orthorhombic La(SeO3)Cl (Pnma) was studied in DFT-r2SCAN, where its number of 3p electrons per chlorine atom in filled states equals 5.5, its occupied Cl 3p band center relative to the valence band maximum equals -1.00 eV, its number of 2p electrons per oxygen atom in filled states equals 4.8 and its occupied O 2p band center relative to the valence band maximum equals -2.14 eV. Within DFT-r2SCAN, tetragonal BaFe2As2 (I4/mmm) is found to have a number of 5p electrons per barium atom in filled states of 6.0, an occupied Ba 5p band center relative to the Fermi level of -14.06 eV, a number of 3d electrons per iron atom in filled states of 6.7, an occupied Fe 3d band center relative to the Fermi level of -2.91 eV, a number of 4s electrons per arsenic atom in filled states of 1.7 and an occupied As 4s band center relative to the Fermi level of -11.28 eV. Within DFT-r2SCAN, K2UO2F4 (C2/m) is found to have a number of 3p electrons per potassium atom in filled states of 6.0, an occupied K 3p band center relative to the valence band maximum of -10.68 eV, a number of 6d electrons per uranium atom in filled states of 1.6, an occupied U 6d band center relative to the valence band maximum of -3.06 eV, a number of 5f electrons per uranium atom in filled states of 2.6 and an occupied U 5f band center relative to the valence band maximum of -1.47 eV. Within DFT-r2SCAN, tetragonal PaNiBN (P4/nmm) is found to have a number of 2p electrons per boron atom in filled states of 2.2, an occupied B 2p band center relative to the Fermi level of -4.34 eV, a number of 2p electrons per nitrogen atom in filled states of 3.7 and an occupied N 2p band center relative to the Fermi level of -5.35 eV. Cs2Li2PuO6 (R-3m) was studied in DFT-r2SCAN, where its number of 5p electrons per cesium atom in filled states equals 5.9, its occupied Cs 5p band center relative to the valence band maximum equals -6.60 eV, its number of 6d electrons per plutonium atom in filled states equals 1.7, its occupied Pu 6d band center relative to the valence band maximum equals -2.98 eV, its number of 5f electrons per plutonium atom in filled states equals 4.7 and its occupied Pu 5f band center relative to the valence band maximum equals -2.15 eV. Within r²SCAN+U, monoclinic CsNiNbO2F4 (C2) is found to have a number of 5p electrons per cesium atom in filled states of 6.0, an occupied Cs 5p band center relative to the valence band maximum of -6.26 eV, a number of 3d electrons per nickel atom in filled states of 8.1, an occupied Ni 3d band center relative to the valence band maximum of -1.80 eV, a number of 4d electrons per niobium atom in filled states of 2.4 and an occupied Nb 4d band center relative to the valence band maximum of -3.77 eV. tetragonal Mg5PtZn4 (P4/mmm) was studied in DFT-r2SCAN, where its number of 5d electrons per platinum atom in filled states equals 9.5, its occupied Pt 5d band center relative to the Fermi level equals -3.44 eV, its number of 3d electrons per zinc atom in filled states equals 10 and its occupied Zn 3d band center relative to the Fermi level equals -7.71 eV. Within DFT-r2SCAN, monoclinic Bi3AlSb2O11 (Pc) is found to have a number of 5s electrons per antimony atom in filled states of 0.7, an occupied Sb 5s band center relative to the valence band maximum of -8.41 eV, a number of 5p electrons per antimony atom in filled states of 1.1, an occupied Sb 5p band center relative to the valence band maximum of -5.01 eV, a number of 2p electrons per oxygen atom in filled states of 5.0 and an occupied O 2p band center relative to the valence band maximum of -2.69 eV. Within DFT-r2SCAN, tetragonal Ni4Rh3 (I4/mmm) is found to have a number of 3d electrons per nickel atom in filled states of 8.7, an occupied Ni 3d band center relative to the Fermi level of -2.31 eV, a number of 4d electrons per rhodium atom in filled states of 8.2 and an occupied Rh 4d band center relative to the Fermi level of -3.06 eV. tetragonal Y2CoRh (P4/mmm) was studied in DFT-r2SCAN, where its number of 4d electrons per yttrium atom in filled states equals 2.1, its occupied Y 4d band center relative to the Fermi level equals -2.06 eV, its number of 3d electrons per cobalt atom in filled states equals 7.8, its occupied Co 3d band center relative to the Fermi level equals -1.71 eV, its number of 4d electrons per rhodium atom in filled states equals 8.4 and its occupied Rh 4d band center relative to the Fermi level equals -2.36 eV. Within DFT-r2SCAN, LaCoGe3 (Cmmm) is found to have a number of 4s electrons per germanium atom in filled states of 1.4, an occupied Ge 4s band center relative to the Fermi level of -8.60 eV, a number of 4p electrons per germanium atom in filled states of 2.7 and an occupied Ge 4p band center relative to the Fermi level of -3.11 eV. Within r²SCAN+rVV10, tetragonal PtPb3Bi (P4_2/mnm) is found to have a number of 5d electrons per platinum atom in filled states of 9.0, an occupied Pt 5d band center relative to the Fermi level of -3.34 eV, a number of 6s electrons per lead atom in filled states of 1.8, an occupied Pb 6s band center relative to the Fermi level of -8.16 eV, a number of 6p electrons per lead atom in filled states of 2.2 and an occupied Pb 6p band center relative to the Fermi level of -3.02 eV. Within DFT-r2SCAN, CaCoGa3 (Pnma) is found to have a number of 3d electrons per cobalt atom in filled states of 8.0, an occupied Co 3d band center relative to the Fermi level of -1.71 eV, a number of 4s electrons per gallium atom in filled states of 1.2, an occupied Ga 4s band center relative to the Fermi level of -6.24 eV, a number of 4p electrons per gallium atom in filled states of 2.3 and an occupied Ga 4p band center relative to the Fermi level of -3.14 eV. hexagonal La2PdSb2 (P6_3mc) was studied in r²SCAN+rVV10, where its number of 5d electrons per lanthanum atom in filled states equals 2.0, its occupied La 5d band center relative to the Fermi level equals -2.53 eV, its number of 4f electrons per lanthanum atom in filled states equals 0.2, its occupied La 4f band center relative to the Fermi level equals -1.72 eV, its number of 4d electrons per palladium atom in filled states equals 9.4 and its occupied Pd 4d band center relative to the Fermi level equals -3.15 eV. Within DFT-r2SCAN, trigonal BaTiIrO6 (P312) is found to have a number of 5p electrons per barium atom in filled states of 5.9, an occupied Ba 5p band center relative to the valence band maximum of -10.77 eV, a number of 3d electrons per titanium atom in filled states of 1.9, an occupied Ti 3d band center relative to the valence band maximum of -3.54 eV, a number of 5d electrons per iridium atom in filled states of 6.0 and an occupied Ir 5d band center relative to the valence band maximum of -5.01 eV. Within DFT-r2SCAN, tetragonal ordered Ba0.25Sr0.75 (P4/mmm) is found to have a number of 5p electrons per barium atom in filled states of 6.0 and an occupied Ba 5p band center relative to the Fermi level of -14.59 eV. hexagonal YMgIn (P6_3/mmc) was studied in DFT-r2SCAN, where its number of 4d electrons per yttrium atom in filled states equals 2.2, its occupied Y 4d band center relative to the Fermi level equals -1.46 eV, its number of 5s electrons per indium atom in filled states equals 1.3, its occupied In 5s band center relative to the Fermi level equals -5.68 eV, its number of 5p electrons per indium atom in filled states equals 3.1 and its occupied In 5p band center relative to the Fermi level equals -1.69 eV. cubic LaNi4Zn (F-43m) was studied in DFT-r2SCAN, where its number of 5d electrons per lanthanum atom in filled states equals 3.0, its occupied La 5d band center relative to the Fermi level equals -2.78 eV, its number of 4f electrons per lanthanum atom in filled states equals 0.3, its occupied La 4f band center relative to the Fermi level equals -1.69 eV, its number of 3d electrons per nickel atom in filled states equals 8.9 and its occupied Ni 3d band center relative to the Fermi level equals -1.65 eV. orthorhombic La3TeO7 (Cmcm) was studied in DFT-r2SCAN, where its number of 5p electrons per tellurium atom in filled states equals 1.5, its occupied Te 5p band center relative to the Fermi level equals -7.07 eV, its number of 2p electrons per oxygen atom in filled states equals 4.8 and its occupied O 2p band center relative to the Fermi level equals -4.08 eV. Within DFT-r2SCAN, monoclinic CaLaY2S4 (P2/m) is found to have a number of 5d electrons per lanthanum atom in filled states of 2.3, a number of 4f electrons per lanthanum atom in filled states of 0.2, an occupied La 4f band center relative to the Fermi level of -2.67 eV, a number of 4d electrons per yttrium atom in filled states of 2.1, a number of 3p electrons per sulfur atom in filled states of 4.8 and an occupied S 3p band center relative to the Fermi level of -5.12 eV. Within DFT-r2SCAN, monoclinic CoNiSn6 (C2/m) is found to have a number of 5p electrons per tin atom in filled states of 2.6 and an occupied Sn 5p band center relative to the Fermi level of -3.64 eV. Within DFT-r2SCAN, monoclinic MgPdZn11 (C2/m) is found to have a number of 4d electrons per palladium atom in filled states of 9.6, an occupied Pd 4d band center relative to the Fermi level of -3.87 eV, a number of 3d electrons per zinc atom in filled states of 10 and an occupied Zn 3d band center relative to the Fermi level of -7.92 eV. monoclinic Cs3La2AcSe6 (C2/m) was studied in r²SCAN+rVV10, where its number of 5p electrons per cesium atom in filled states equals 6.0, its occupied Cs 5p band center relative to the valence band maximum equals -7.75 eV, its number of 5d electrons per lanthanum atom in filled states equals 1.7, its number of 4f electrons per lanthanum atom in filled states equals 0.2, its occupied La 4f band center relative to the valence band maximum equals -0.49 eV and its number of 6d electrons per actinium atom in filled states equals 1.8. tetragonal Ti2TaZn (P4/mmm) was studied in DFT-r2SCAN, where its number of 3d electrons per titanium atom in filled states equals 3.0, its occupied Ti 3d band center relative to the Fermi level equals -1.39 eV, its number of 5d electrons per tantalum atom in filled states equals 4.4, its occupied Ta 5d band center relative to the Fermi level equals -1.70 eV, its number of 3d electrons per zinc atom in filled states equals 9.9 and its occupied Zn 3d band center relative to the Fermi level equals -7.10 eV.